Computed values

According to r²SCAN, Li2CaGe in Pmmn has a cell volume of 167.8 Å³ and a number of formula units Z of 2.
At the GGA-PBEsol level, TaNi5Al4 in P4/mmm, No. 123 shows a unit cell volume of 121.5 Å³, a number of formula units Z of 1 and a volume per atom of 12.15 Å³.
According to r2SCAN+rVV10, PbHg2Br3Cl3 in R3, No. 146 has a unit cell volume (hexagonal axes, 27 atoms) of 791.4 Å³.
At the r²SCAN level, MoSi in P213 shows a cell volume (Z = 4) of 114.6 Å³.
According to SevenNet-0 (machine-learned potential), LiSmS2 in R-3m, No. 166 has a cell volume V (hexagonal axes, Z = 3) of 258.7 Å³.
According to GAM, TaNb2W2Mo in Cmmm, No. 65 has a unit cell volume (12 atoms) of 202.5 Å³.
According to r2SCAN+rVV10, SrHoInCl6 in P-31c, No. 163 has a volume of the unit cell (18 atoms) of 574.7 Å³ and a volume per atom of 31.93 Å³.
According to r2SCAN+D4, Rb4CsH5 in R-3m, No. 166 has a unit cell volume (hexagonal axes, 30 atoms) of 820.4 Å³.
According to GGA-PBEsol, Pb4CdSTe4 in R3m, No. 160 has a volume of the conventional unit cell (hexagonal axes, 30 atoms) of 909.1 Å³.
According to MS2, ZB GaAs has a unit-cell volume (8 atoms) of 183.9 Å³.
At the r2SCAN+U level, Sr7Mn4O15 in P2_1/c, No. 14 shows a unit cell volume (Z = 2) of 681.2 Å³.
At the GGA-PBEsol level, UPt4Ag in F-43m shows a volume of the conventional unit cell of 410.5 Å³ and a number of formula units Z of 4.